DFT results

Task: estimate the r2SCAN+rVV10 result for hexagonal ScCsS2 (P63/mmc).
Answer: cell volume V (Z = 2) 203.6 Å³ and volume per atom 25.45 Å³

Q: What does PBEsol give for rhombohedral Li2SbNbO6 (R-3)?
A: The cell volume V (hexagonal axes, 30 atoms) is 318.9 Å³ and the volume per atom is 10.63 Å³.

Task: estimate the vdW-DF-cx result for rutile NbO2.
Answer: cell volume V 70.52 Å³, number of atoms in the cell 6 and volume per atom 11.75 Å³

Task: estimate the OFR2 result for monoclinic CdZn3O2S2 (C2).
Answer: cell volume V (16 atoms) 259.7 Å³ and volume per atom 16.23 Å³

Q: What does PET-OMAD-S (machine-learned potential) give for rhombohedral GaBPSb (R3m)?
A: The cell volume V (hexagonal axes) is 226.6 Å³, the number of atoms in the cell is 12 and the volume per atom is 18.88 Å³.

Task: estimate the MACE-MPA-0 (machine-learned potential) result for tetragonal Al4Ba (I4/mmm).
Answer: cell volume V 237.1 Å³, number of atoms in the cell 10 and volume per atom 23.71 Å³

Task: estimate the r2SCAN result for ScNbCN (R3m).
Answer: cell volume V (hexagonal axes) 136.1 Å³, number of formula units Z 3 and volume per atom 11.34 Å³

Q: What does SevenNet-l3i5 (machine-learned potential) give for orthorhombic SrBa3Si8 (Cmmm)?
A: The cell volume V is 599.0 Å³ and the number of atoms in the cell is 24.

Task: estimate the r2SCAN result for rhombohedral Sn2STe (R-3m).
Answer: cell volume V (hexagonal axes) 676.0 Å³ and number of formula units Z 6

Q: What does r2SCAN+D4 give for orthorhombic Cs2Sb (Pnma)?
A: The cell volume V is 1170 Å³ and the number of formula units Z is 8.

Task: estimate the r2SCAN+D3(BJ) result for orthorhombic BiCdMgLi2Sb (Pmm2).
Answer: cell volume V 149.6 Å³ and number of atoms in the cell 6

Task: estimate the r2SCAN result for monoclinic Co5Ir2 (C2/m).
Answer: cell volume V 170.6 Å³, number of formula units Z 2 and volume per atom 12.18 Å³

Task: estimate the PW91 result for sphalerite ZnSe.
Answer: cell volume V (Z = 4) 187.2 Å³

Task: estimate the PET-OMat-S+D3(BJ) (machine-learned potential) result for monoclinic Au2Ba4AsP (P2/m).
Answer: cell volume V 293.3 Å³ and number of atoms in the cell 8

Task: estimate the PET-OMAD-S (machine-learned potential) result for TiNbO4 (Cmmm).
Answer: cell volume V 131.9 Å³ and number of atoms in the cell 12

Q: What does PBEsol give for tetragonal CoTiC2 (P4/nmm)?
A: The cell volume V is 72.43 Å³ and the number of formula units Z is 2.